Calculations on TiCu2Al (P4mm) with MACE-MPA-0 (machine-learned potential) yield a unit-cell volume of 55.80 Å³ and a number of atoms in the cell of 4.
With r2SCAN+rVV10, we obtain for MnGeS3 (#122) a unit-cell volume (Z = 8) of 892.4 Å³.
With r²SCAN, we obtain for La3Rh2As2O4 (#139) a unit-cell volume of 399.1 Å³, a number of atoms in the cell of 22 and a volume per atom of 18.14 Å³.
With DFT-LDA, we obtain for Ag2Cu2PF (P4mm) a unit-cell volume (6 atoms) of 85.75 Å³.
With PET-OMAD-S (machine-learned potential), we obtain for rutile TiO2 (P42/mnm) a unit-cell volume (6 atoms) of 61.90 Å³.
With PET-OMAD-S (machine-learned potential), we obtain for ZnSe (zinc selenide) (#181) a unit-cell volume of 121.0 Å³ and a number of formula units Z of 3.
With revPBE, we obtain for PbCdTe2 (#166) a unit-cell volume (hexagonal axes) of 397.0 Å³ and a number of formula units Z of 3.
With r2SCAN+rVV10, we obtain for KTaSeS (#186) a unit-cell volume of 167.4 Å³, a number of formula units Z of 2 and a volume per atom of 20.92 Å³.
With GGA-PBE, we obtain for TiCo2Al (#123) a unit-cell volume (Z = 1) of 50.06 Å³.
With MS-PBEl, we obtain for BaBiSbO6 (#149) a unit-cell volume (9 atoms) of 154.7 Å³.
With r²SCAN, we obtain for BaSeS (#9) a unit-cell volume (12 atoms) of 382.1 Å³.
Calculations on Cd2Hg3SeTe4 (#44) with MACE-MPA-0 (machine-learned potential) yield a unit-cell volume of 715.0 Å³ and a number of formula units Z of 2.
Calculations on SrBrCl (#156) with r2SCAN+rVV10 yield a unit-cell volume (Z = 1) of 101.3 Å³.
With GGA-PBEsol, we obtain for ordered AlSb0.75P0.25 (#215) a unit-cell volume of 213.5 Å³, a number of atoms in the cell of 8 and a volume per atom of 26.69 Å³.
Calculations on BaScLiSSe2 (Cmcm) with GGA-PBEsol yield a unit-cell volume of 540.9 Å³ and a number of atoms in the cell of 24.
Calculations on Ba4Mg3Zn (#123) with GGA-PBEsol yield a unit-cell volume of 296.9 Å³ and a number of formula units Z of 1.
With MACE-MPA-0 (machine-learned potential), we obtain for SrPd2AsP3 (#44) a unit-cell volume of 293.8 Å³ and a number of atoms in the cell of 14.
With HSE, we obtain for Ba3Ta4TcO15 (P4/mbm) a unit-cell volume (46 atoms) of 628.8 Å³.
Calculations on Ti2Ag (I4/mmm) with PET-OMat-S (machine-learned potential) yield a unit-cell volume (Z = 2) of 103.9 Å³.
Calculations on RbMgAs (#129) with r²SCAN yield a unit-cell volume (Z = 2) of 171.8 Å³.
Calculations on Ag16Mg7PdSi8Se32 (#8) with HSEsol yield a unit-cell volume (Z = 2) of 3096 Å³.
With r2SCAN+rVV10, we obtain for Zn3Bi4Sb2 (P-1) a unit-cell volume (18 atoms) of 495.7 Å³ and a volume per atom of 27.54 Å³.
Calculations on CsTi2TaS6 (#193) with r²SCAN yield a unit-cell volume (20 atoms) of 532.2 Å³.
Calculations on CaZnRuSi2 (#119) with r2SCAN-L yield a unit-cell volume (10 atoms) of 168.8 Å³.